Formula & Symmetry & Case & Method & Result \\
\hline
Ti$_{2}$WMoC$_{3}$ & P1, no. 1 & Mo-site Ta (TaMo), site fraction 1/4 & PBEsol & ΔE$_{sub}$ -0.6 eV \\
MnOsSi$_{2}$ & P2$_{1}$, no. 4 & - & PET-OMat-S (machine-learned potential) & K$_{0}$ 186 GPa \\
TiTa2Nb6 & P-31m & - & r²SCAN & ρ 9.984 g/cm^3; average nearest-neighbour interatomic distance 2.818 angstrom; a-axis lattice constant 8.074 angstrom; c-axis length 2.849 angstrom; mean Nb-site bond distance (CN = 14) 3.047 angstrom \\
La$_{8}$O$_{8}$Te$_{3}$Se & P4/mmm, no. 123 & - & r²SCAN & hull distance 4 meV per atom; cohesive energy of the solid 6.50 eV/atom; ρ 6.41 g/cm^3; formation energy per atom including spin-orbit coupling -3.320 eV/atom \\
Rb$_{2}$NaRh$_{3}$F$_{12}$ & R-3m, no. 166 & - & r²SCAN & effective mass of electrons in the (001) plane 3.2 m_e \\
LaMnRu & Imma, no. 74 & - & r²SCAN & worst-axis ρ$_{0λ}$ 34.5 ×10⁻¹⁶ Ω m² \\
SrCl$_{2}$F$_{8}$ & I422, no. 97 & - & diffusion Monte Carlo on cohesion (with LDA's fixed nodes, against r2SCAN+rVV10) & DMC correction to the cohesive energy -0.35 eV/atom \\
LiBeAlO$_{3}$ & R3m, no. 160 & - & HSE06 & calculated E$_{g}$ 8.8 eV \\